Simulation summary

Formula, Space group, Method, Result
B5P3AsSb, R3m, GFN1-xTB (tight binding), "unit cell volume (hexagonal axes, 30 atoms) 392.2 Å³"
CoAcO3, R-3c, r2SCAN, "unit cell volume (hexagonal axes, Z = 6) 357.3 Å³"
UCs2IBr5, I4mm, r²SCAN+U, unit cell volume (Z = 2) 741.8 Å³
CrB2C2, Pnnm, r2SCAN, unit cell volume (10 atoms) 82.40 Å³
TeBiCl, P3m1, HSE06+D3, unit cell volume (Z = 1) 100.9 Å³
KH, Pm-3m, HSE06+D3, unit cell volume 35.16 Å³; number of atoms in the cell 2
Os3Ti2Si, Cmmm, r2SCAN, unit cell volume (12 atoms) 166.9 Å³
Sb2Se2S, Cm, HSE06+D3, unit cell volume (Z = 2) 262.3 Å³
hafnium disulfide (HfS2), Pa-3, PBE+D3(BJ), unit cell volume (12 atoms) 243.2 Å³
CoY3B7, Cmcm, r2SCAN, unit cell volume 501.2 Å³; number of formula units Z 4
MgPbSe2, P63mc, PBEsol, unit cell volume 252.6 Å³; number of atoms in the cell 8
Cd3V, I4/mmm, PW91, unit cell volume 162.5 Å³; number of atoms in the cell 8
iron(III) fluoride (FeF3), P6322, r²SCAN+U, unit cell volume 94.24 Å³; number of atoms in the cell 8
BaSr3Ca2Mo2O12, P-4m2, r2SCAN, unit cell volume 285.9 Å³; number of formula units Z 1
In3Te, Imm2, r²SCAN+SOC, unit cell volume 237.3 Å³; number of formula units Z 2
Co2Ir, Fd-3m, PBEsol, unit cell volume 282.1 Å³; number of atoms in the cell 24; volume per atom 11.75 Å³